According to r2SCAN, ZnSeO3 [P21/c] has a 46 component of the elastic stiffness tensor in Voigt notation of 8.7 GPa.

At the r²SCAN+rVV10 level, Pnma YAlO3(001) on Fm-3m TiN(100) (remark: this method missed its lab check) shows an optical dielectric constant of the film along the surface normal of 3.94.

At the r2SCAN level, intermetallic NbNiGa [F-43m] shows an ε(0) of 36.

According to LDA, the aluminum chloride AlCl3 [R-3] has a calculated band gap Eg of 5.2 eV.

According to r2SCAN, Tl4O(CO3) [P-1] has a mass density of 7.88 g/cc, an E_hull (compound itself excluded from the hull) of 58 meV atom⁻¹ and a cohesion energy of 4.02 eV atom⁻¹.

According to vdW-DF-cx, CaInTe2 [P-3m1] has an E_f of -1.0 eV atom⁻¹.

According to r2SCAN, ordered Ba0.75Ca0.25Pd2 [R3m] has a mean Ba Bader volume of 23.0 Å3, a mean Ca Bader volume of 14.0 Å3 and a mean Pd Bader volume of 20.9 Å3.

According to r²SCAN+rVV10, the 121Sb Mössbauer parameters of lanthanum bismuth antimonide La8Bi5Sb [I-4] has a δ(Sb) relative to InSb of 1.29 mm/s, a signed quadrupole coupling constant (QCC) of Sb of -3.39 mm/s, an electric field gradient Vzz at Sb of 7.74 ×10²¹ V/m² and an asymmetry parameter of the electric field gradient at Sb of 0.00.

According to r2SCAN, intermetallic TiVAl [P63/mmc] (remark: metallic, and in good metals electrons carry most of the heat) has a B/G ratio of 1.33, a speed of longitudinal sound waves of 7.15 km s⁻¹, a shear sound velocity of 4.38 km s⁻¹, a mean acoustic wave velocity of 4.83 km s⁻¹, a TD of 576 K and a glass limit of κ_lat of 1.4 W m⁻¹ K⁻¹.

According to HSE06, a substitutional tin impurity at the indium site in ordered InP0.25As0.25Sb0.5 [I-42m] (1 in every 16 substituted) has a calculated HOMO-LUMO energy gap ΔEHL of 0.000 eV.

According to r²SCAN+U, the sodium nickel oxide Na2Ni7O14 [P-1] has a mass density of 4.23 g/cc and an E_hull (compound itself excluded from the hull) of 47 meV atom⁻¹.

According to r2SCAN, Ni2InSeS2 [Cc] has an E_f of -0.5 eV atom⁻¹.